AuPtPdBa$_6$ in P-31c was studied in r2SCAN, where its energy above hull equals 5 meV/atom, its cohesive energy equals 3.40 eV/atom, its states at Fermi level equals 0.56 per eV per atom, its unenhanced Sommerfeld coefficient equals 11.79 mJ/(mol K²), its density equals 5.35 g/cm³ and its formation energy with spin-orbit coupling equals -0.558 eV/atom.

MoW3NiSi7 in Pmm2 was studied in PBEsol+DMFT, where its electronic heat capacity coefficient γ equals 14.45 mJ/(mol K²).

Within r2SCAN, CuMnSe4 in P21/c is found to have an energy above hull of 38 meV/atom, a cohesive energy of 3.25 eV/atom, a states at Fermi level of 0.33 per eV per atom, an unenhanced Sommerfeld coefficient of 4.68 mJ/(mol K²) and a density of 5.90 g/cm³.

Al$_3$Ag$_2$La in P6/mmm was studied in PET-OMAD-S (machine-learned potential), where its lowest optical phonon at the zone centre (negative if imaginary) equals 76.76 cm⁻¹, its mean linear thermal expansion coefficient at 300 K equals 17.81 10⁻⁶/K, its thermal expansion coefficient across the c axis at 300 K equals 18.42 10⁻⁶/K, its thermal expansion coefficient along the c axis at 300 K equals 16.58 10⁻⁶/K, its mean Grüneisen parameter at 300 K equals 2.176 and its heat capacity at constant pressure at 300 K equals 145.92 J/(mol K).

Within PBEsol+DMFT, the (110) surface of Ga$_4$CuCo$_5$ in P4/mmm (8.0 Å thick film) is found to have an electronic heat capacity coefficient γ of 86.40 mJ/(mol K²).

Within r2SCAN, Ni$_4$LaSrSi$_2$ in P-6m2 is found to have an energy above hull of 15 meV/atom, a cohesive energy of 4.78 eV/atom, a states at Fermi level of 0.59 per eV per atom, an unenhanced Sommerfeld coefficient of 11.04 mJ/(mol K²) and a density of 6.01 g/cm³.

Within r2SCAN, Ni$_2$Ti$_2$GeSb in I-42d is found to have an isochoric heat capacity (50 K) of 27.0 J/(mol K), an isochoric heat capacity (100 K) of 81.6 J/(mol K), an isochoric heat capacity (200 K) of 126.0 J/(mol K), an isochoric heat capacity (298 K) of 138.0 J/(mol K), an isochoric heat capacity (600 K) of 147.0 J/(mol K) and an isochoric heat capacity (1000 K) of 148.8 J/(mol K).

Within r2SCAN, Na2Cu2S3 in C2/m is found to have an energy above hull of 23 meV/atom, a cohesive energy of 3.41 eV/atom, a states at Fermi level of 0.59 per eV per atom, an unenhanced Sommerfeld coefficient of 9.66 mJ/(mol K²) and a density of 3.56 g/cm³.

Within r2SCAN, ZnCu$_2$GeTe$_2$S$_2$ in C2 is found to have an isochoric heat capacity (50 K) of 67.2 J/(mol K), an isochoric heat capacity (100 K) of 128.0 J/(mol K), an isochoric heat capacity (200 K) of 173.6 J/(mol K), an isochoric heat capacity (298 K) of 187.2 J/(mol K), an isochoric heat capacity (600 K) of 196.0 J/(mol K) and an isochoric heat capacity (1000 K) of 198.4 J/(mol K).

GaCu$_4$Sr$_2$Ge$_3$ in P-4m2 was studied in r2SCAN, where its energy above hull equals 45 meV/atom, its cohesive energy equals 3.73 eV/atom, its states at Fermi level equals 0.40 per eV per atom, its unenhanced Sommerfeld coefficient equals 9.4 mJ/(mol K²) and its density equals 6.49 g/cm³.

Ni$_3$Ru in I4/mmm was studied in PBEsol+DMFT, where its electronic heat capacity coefficient γ equals 23.484 mJ/(mol K²).

Within r2SCAN+rVV10, NaH$_4$PO$_8$S in P2$_1$ is found to have an isochoric heat capacity (50 K) of 45 J/(mol K), an isochoric heat capacity (100 K) of 92 J/(mol K), an isochoric heat capacity (200 K) of 153 J/(mol K), an isochoric heat capacity (298 K) of 198 J/(mol K), an isochoric heat capacity (600 K) of 280 J/(mol K) and an isochoric heat capacity (1000 K) of 322 J/(mol K).